Simulation summary

When 197Au Mössbauer spectroscopy of NdAu2In intermetallic [Fm-3m, no. 225] is calculated with DFT-r2SCAN, the Mössbauer quadrupole splitting of gold is 0.00 mm/s.

We ran DFT-r2SCAN on 197Au Mössbauer spectroscopy of Sc2RuAu intermetallic [Fm-3m, no. 225] and found that its Mössbauer quadrupole splitting of gold is 0.00 mm/s.